IrCo$_{2}$Cu$_{2}$Al (Imm2) was studied in HSEsol, where its density of states within about 0.2 eV of the Fermi level equals 0.302 states/eV per atom, its spin polarisation near the Fermi level equals -14.01 % and its largest spin moment on one atom equals 2.176 μB.